We ran r²SCAN+rVV10 on HgPb6S6Se [R3m, #160] and found that its direction-averaged hole mass m_h (harmonic mean) is 0.646 m₀.

We ran TASK on MgPO3 [R-3] and found that its direction-averaged hole mass m_h (harmonic mean) is 2.752 m₀.

We ran mTASK on lutetium(III) fluoride (LuF3) [Pmmn, #59] (constrained to the LaF3 lattice) and found that its direction-averaged hole mass m_h (harmonic mean) is 2.817 m₀.

When Pb3SSe2 [P-3m1, #164] is calculated with LDA (remark: doubtful: the gap is so narrow that the bands may be inverted), the direction-averaged hole mass m_h (harmonic mean) is 0.112 m₀.

We ran mBEEF on ScKSSe [P3m1, #156] (remark: doubtful) and found that its direction-averaged hole mass m_h (harmonic mean) is 0.586 m₀.

We ran rev-vdW-DF2 on In2Te2S3 [C2/m, #12] (remark: doubtful: the gap is so narrow that the bands may be inverted) and found that its direction-averaged hole mass m_h (harmonic mean) is 0.231 m₀.

When TiSnPtS6 [P3m1] is calculated with optB88-vdW (remark: doubtful: the gap is so narrow that the bands may be inverted), the direction-averaged hole mass m_h (harmonic mean) is 1.731 m₀.

We ran rVV10 on CBr4N2S3 [Pna21] (at 2 GPa) and found that its direction-averaged hole mass m_h (harmonic mean) is 2.155 m₀.

We ran PBEsol on Rb2AlGaS4 [Pm] (2 + 2 superlattice) (remark: doubtful) and found that its direction-averaged hole mass m_h (harmonic mean) is 2.011 m₀.

We ran LDA on a nanosheet of Hf2SSe3 [Pmn2_1, #31] (thickness of 3 layers) and found that its direction-averaged hole mass m_h (harmonic mean) is 0.175 m₀.

When YBO2S [Cmc2_1, #36] is calculated with r²SCAN (remark: doubtful), the direction-averaged hole mass m_h (harmonic mean) is 0.957 m₀.

We ran r²SCAN on CaSrNa2Sb2 [P-4m2, #115] (superlattice period 1 + 1) (remark: doubtful) and found that its direction-averaged hole mass m_h (harmonic mean) is 3.516 m₀.

When ScBiS3 [P21/m] is calculated with r²SCAN+SOC, the direction-averaged hole mass m_h (harmonic mean) is 0.671 m₀.

We ran AM05 on Be4RbAs3 [P4/mmm, #123] and found that its direction-averaged hole mass m_h (harmonic mean) is 0.246 m₀.